DFT results

Compound  Space group  Theory  Result
La2SnSb  Cmcm  r2SCAN+rVV10  unit-cell volume (16 atoms) 536.3 Å³
CsNaBi3F11  P1  GGA-PBE  unit-cell volume (16 atoms) 307.5 Å³
Ga3NSb2  Cm  GGA-PBEsol  unit-cell volume (12 atoms) 257.8 Å³
Cu4Ag4Ge  I4/mmm  GGA-PBEsol  unit-cell volume 258.8 Å³; number of atoms in the cell 18
Hf2Cu2Si2AsP  P4mm  GGA-PBEsol  unit-cell volume 120.1 Å³; number of atoms in the cell 8
MgZn2Se3  Cc  HSE  unit-cell volume 581.0 Å³; number of atoms in the cell 24
La2SbO2  I4/mmm  GGA-PBEsol  unit-cell volume (Z = 2) 222.2 Å³
Ti2Cd  I4/mmm  r²SCAN  unit-cell volume 109.0 Å³; number of atoms in the cell 6
BaPtSnGe2  Fmm2  r²SCAN  unit-cell volume 470.3 Å³; number of formula units Z 4; volume per atom 23.52 Å³
Sc4Ag2In5  P2/m  r²SCAN  unit-cell volume 240.6 Å³; number of formula units Z 1
Ge4N4SO  Cm  GGA-PBEsol  unit-cell volume 291.1 Å³; number of formula units Z 2
Li3CuP3  C2/m  r²SCAN  unit-cell volume 417.8 Å³; number of formula units Z 4; volume per atom 14.92 Å³
Zr3C2  P63/mmc  PET-MAD-S 1.6 (machine-learned potential)  unit-cell volume (10 atoms) 160.4 Å³; volume per atom 16.04 Å³
PbGe2O6  P-31m  r²SCAN  unit-cell volume (Z = 1) 97.11 Å³
HgP2  P-3m1  r2SCAN+rVV10  unit-cell volume 68.55 Å³; number of atoms in the cell 3
CaMgAgInSe4  I-4  HSE  unit-cell volume 470.8 Å³; number of formula units Z 2; volume per atom 29.43 Å³
Co3BSn  Pm-3m  DFT-LDA  unit-cell volume (5 atoms) 54.31 Å³
Hf4Sn3B4  R3m  r²SCAN  unit-cell volume (hexagonal axes) 516.8 Å³; number of formula units Z 3
RuNi2Al3  P4/mmm  r²SCAN  unit-cell volume (Z = 1) 73.93 Å³
YAuO3  Pbcm  r²SCAN  unit-cell volume (20 atoms) 267.4 Å³; volume per atom 13.37 Å³
GaAl3N4  Pmn2_1  r²SCAN  unit-cell volume 170.4 Å³; number of atoms in the cell 16
Mg5SeS3Te  Cm  r²SCAN  unit-cell volume 397.5 Å³; number of atoms in the cell 20; volume per atom 19.87 Å³
Ba2HfFeO6  Fm-3m  SCAN  unit-cell volume 527.1 Å³; number of atoms in the cell 40
Ta2NbRe  Fm-3m  rMS-RPBEl  unit-cell volume (Z = 4) 267.5 Å³; volume per atom 16.72 Å³
Pb4S2SeTe  P4mm  SCAN  unit-cell volume 237.2 Å³; number of formula units Z 1
sodium trifluorostannate (NaSnF3)  R3c  r²SCAN  unit-cell volume (hexagonal axes, 30 atoms) 523.8 Å³; volume per atom 17.46 Å³
BiSbTe3  C2/m  vdW-DF2  unit-cell volume 795.2 Å³; number of atoms in the cell 20
potassium dichloroiodate(I) (KICl2)  P4/mmm  r2SCAN+rVV10  unit-cell volume 137.6 Å³; number of atoms in the cell 4; volume per atom 34.40 Å³
KBiO2  Fdd2  r2SCAN+rVV10  unit-cell volume 582.1 Å³; number of formula units Z 8
magnesium thioaluminate (MgAl2S4)  R-3m  r2SCANh  unit-cell volume (hexagonal axes) 441.0 Å³; number of formula units Z 3
Zn2PbSnS4  P2/m  GGA-PBEsol  unit-cell volume 159.6 Å³; number of atoms in the cell 8
PdP  P6_3/mmc  r²SCAN  unit-cell volume 62.64 Å³; number of formula units Z 2